Compound	Symmetry	Theory	Result
C5H7N3	P212121	r²SCAN+rVV10	hole mass (along c) 3.9 m_e; hole mass (along b) 6.7 m_e; hole mass (along a) 7.6 m_e
KSn(C2O4)F	P2_1/c	r²SCAN+rVV10	hole mass (along b) 1.0 m_e; hole mass (along c) 3.1 m_e
LaNdS2F2	P4mm	r2SCAN	hole mass (in the ab plane) 1.3 m_e; hole mass (along c) 1.5 m_e
Ca3Ti2O7	I4/mmm	r2SCAN	hole mass (in the ab plane) 2.2 m_e; hole mass (along c) 1.0 m_e
CsSnBr3	P4/mbm	r²SCAN+rVV10	hole mass (in the ab plane) 0.10 m_e; hole mass (along c) 0.074 m_e
EuHAt	P4/nmm	r²SCAN+rVV10	hole mass (in the ab plane) 22 m_e
CsCaAs	P4/nmm	r²SCAN+rVV10	hole mass (in the ab plane) 5.0 m_e; hole mass (along c) 0.89 m_e
C7H7N3O2	Pc	r²SCAN+rVV10	hole mass (at 15° from c) 6.1 m_e; hole mass (at 15° from the normal to the bc plane) 11 m_e
perovskite NaSbO3	-	r2SCAN	hole mass (along a) 3.0 m_e; hole mass (along b) 4.6 m_e; hole mass (along c) 4.9 m_e
Ac2InSbO7	Imma	r2SCAN	hole mass (along a) 0.72 m_e; hole mass (along b) 1.6 m_e; hole mass (along c) 2.9 m_e
Li6NBr2Cl	I4/m	r2SCAN	hole mass (in the ab plane) 7.4 m_e; hole mass (along c) 15 m_e
LiBiI4	P2/m	r²SCAN+rVV10	hole mass (at 18° from a) 0.62 m_e; hole mass (at 18° from the normal to the ab plane) 0.92 m_e; hole mass (along b) 2.3 m_e
RbTlCdSe2	C2/m	r²SCAN+rVV10	hole mass (at 11° from c) 0.62 m_e; hole mass (at 11° from the normal to the bc plane) 1.6 m_e; hole mass (along b) 3.7 m_e
Tl2Zr2SnSe6	C2/m	r²SCAN+rVV10	hole mass (at 2° from the normal to the bc plane) 0.35 m_e; hole mass (along b) 0.70 m_e; hole mass (at 2° from c) 0.80 m_e
Bi2IrSe4Cl	C2/m	r²SCAN+rVV10	hole mass (at 18° from the normal to the bc plane) 0.58 m_e; hole mass (along b) 0.60 m_e; hole mass (at 18° from c) 5.2 m_e
C7H18Br2N4OPdS	P-1	r²SCAN+rVV10	hole mass (at 6° from b) 11 m_e; hole mass (at 3° from the normal to the bc plane) 20 m_e
SnTaNbO6	Cm	r2SCAN	hole mass (at 11° from c) 1.8 m_e; hole mass (along b) 2.4 m_e; hole mass (at 11° from the normal to the bc plane) 8.8 m_e
MgSn2Te3	Fddd	r²SCAN+rVV10	hole mass (along c) 0.24 m_e; hole mass (along a) 0.29 m_e; hole mass (along b) 0.55 m_e
C18H18AuN6NaO2S6	P-1	r²SCAN+rVV10	hole mass (at 2° from [011]) 0.55 m_e; hole mass (at 11° from [11−1]) 19 m_e; hole mass (at 25° from [101]) 21 m_e
Ba6As2PCl3	C2/m	r²SCAN+rVV10	hole mass (at 6° from a) 3.2 m_e; hole mass (along b) 3.6 m_e; hole mass (at 6° from the normal to the ab plane) 16 m_e
FrLiI2	P4/nmm	r²SCAN+rVV10	hole mass (in the ab plane) 0.44 m_e
C14H17N3O4	P-1	r²SCAN+rVV10	hole mass (at 2° from a) 11 m_e
C14H14S2	P2_1	r²SCAN+rVV10	hole mass (along b) 33 m_e; hole mass (at 15° from the normal to the bc plane) 37 m_e
K2Y2PuS6	C2/m	r²SCAN+rVV10	hole mass (along b) 0.84 m_e; hole mass (at 2° from a) 1.4 m_e; hole mass (at 2° from the normal to the ab plane) 11 m_e